BaAgAuGeSe4 (C2, No. 5), p-type conduction | HSE06 + SOC | thermopower at room temperature for a doping level of 1e+18 cm⁻³: 369 μV/K | thermopower at room temperature for a doping level of 1e+19 cm⁻³: 182 μV/K | thermopower at room temperature for a doping level of 1e+20 cm⁻³: 54 μV/K
ordered Sc0.25Ga0.75N (Cm, No. 8), conduction electrons | r²SCAN + SOC | thermopower at room temperature for a doping level of 1e+18 cm⁻³: -300 μV/K | thermopower at room temperature for a doping level of 1e+19 cm⁻³: -126 μV/K | thermopower at room temperature for a doping level of 1e+20 cm⁻³: -33 μV/K
YNbPt2Sn2 (Pmn21), holes | r²SCAN + SOC (remark: The undoped crystal's own electrons and holes change the coefficient by 10 μV/K or more up to 10¹⁸ per cm³ at 600 K and up to 10¹⁹ at 900 K, and the second set's often at heavier doping and lower temperature too. Those values, of which some even have their sign reversed, hang on the gap, and on giving electrons and holes the same relaxation time. HSE06 gives these bands a gap of 0.93 eV) | thermopower at room temperature for a doping level of 1e+18 cm⁻³: 554 μV/K | thermopower at room temperature for a doping level of 1e+19 cm⁻³: 356 μV/K | thermopower at room temperature for a doping level of 1e+20 cm⁻³: 164 μV/K | thermopower at room temperature for a doping level of 1e+21 cm⁻³: 37 μV/K
BaTa2O6 (P-31m, No. 162), conduction electrons | r²SCAN + SOC (remark: The electrons are so heavy that they may hop rather than move in bands, which the calculation assumes) | thermopower at room temperature for a doping level of 1e+18 cm⁻³: -832 μV/K | thermopower at room temperature for a doping level of 1e+19 cm⁻³: -634 μV/K | thermopower at room temperature for a doping level of 1e+20 cm⁻³: -436 μV/K | thermopower at room temperature for a doping level of 1e+21 cm⁻³: -238 μV/K
KPrO2 (R-3m), electrons | HSE06 | thermopower at room temperature for a doping level of 1e+18 cm⁻³: -548 μV/K | thermopower at room temperature for a doping level of 1e+19 cm⁻³: -351 μV/K | thermopower at room temperature for a doping level of 1e+20 cm⁻³: -166 μV/K | thermopower at room temperature for a doping level of 1e+21 cm⁻³: -46 μV/K
AgIn3P2Te2 (P-4m2, No. 115), conduction electrons | HSE06 + SOC | thermopower at room temperature for a doping level of 1e+18 cm⁻³: -177 μV/K | thermopower at room temperature for a doping level of 1e+19 cm⁻³: -57 μV/K
AgCuIn2S4 (I-4, No. 82), conduction electrons | HSE06 + SOC | thermopower at room temperature for a doping level of 1e+18 cm⁻³: -256 μV/K | thermopower at room temperature for a doping level of 1e+19 cm⁻³: -96 μV/K | thermopower at room temperature for a doping level of 1e+20 cm⁻³: -27 μV/K
Ba3GeO4 (Pmn21, No. 31), conduction electrons | HSE06 + SOC | thermopower at room temperature for a doping level of 1e+18 cm⁻³: -586 μV/K | thermopower at room temperature for a doping level of 1e+19 cm⁻³: -390 μV/K | thermopower at room temperature for a doping level of 1e+20 cm⁻³: -206 μV/K | thermopower at room temperature for a doping level of 1e+21 cm⁻³: -83 μV/K
Pd3P2Se6S2 (P-3m1, No. 164), conduction electrons | r²SCAN + SOC | thermopower at room temperature for a doping level of 1e+18 cm⁻³: -476 μV/K | thermopower at room temperature for a doping level of 1e+19 cm⁻³: -282 μV/K | thermopower at room temperature for a doping level of 1e+20 cm⁻³: -120 μV/K | thermopower at room temperature for a doping level of 1e+21 cm⁻³: -59 μV/K
hexagonal BaI2, conduction electrons | r²SCAN + SOC | thermopower at room temperature for a doping level of 1e+18 cm⁻³: -415 μV/K | thermopower at room temperature for a doping level of 1e+19 cm⁻³: -223 μV/K | thermopower at room temperature for a doping level of 1e+20 cm⁻³: -73 μV/K
hexagonal YGaO3 (P63cm, No. 185), conduction electrons | r²SCAN + SOC | thermopower at room temperature for a doping level of 1e+18 cm⁻³: -376 μV/K | thermopower at room temperature for a doping level of 1e+19 cm⁻³: -186 μV/K | thermopower at room temperature for a doping level of 1e+20 cm⁻³: -58 μV/K
MgSb4Se7 (C2/m), holes | HSE06 + SOC | thermopower at room temperature for a doping level of 1e+18 cm⁻³: 401 μV/K | thermopower at room temperature for a doping level of 1e+19 cm⁻³: 245 μV/K | thermopower at room temperature for a doping level of 1e+20 cm⁻³: 166 μV/K | thermopower at room temperature for a doping level of 1e+21 cm⁻³: 60 μV/K